Simulation summary

| compound | space group | functional | convex hull distance ΔE_hull [meV atom⁻¹] | cohesion energy [eV per atom] | DOS(EF) [per eV per atom] | unrenormalized Sommerfeld coefficient γ0 [mJ/(mol K²)] | mass density [g/cm^3] | formation enthalpy with spin-orbit coupling [eV per atom] |
|---|---|---|---|---|---|---|---|---|
| monoclinic AgSbTe | C2/m | r2SCAN+rVV10 | 50 | 2.85 | 0.21 | 1.50 | 7.10 | -0.023 |
| hexagonal W2Fe3Si | P63/mmc | DFT (r2SCAN) | 0.0 | 5.92 | 0.51 | 7.20 | 12.33 | -0.143 |